First-principles data

FrFeF₃ (C2/m, monoclinic) / r2SCAN+U / sizes of spin moments (with spin-orbit coupling, Fe): 3.47 μB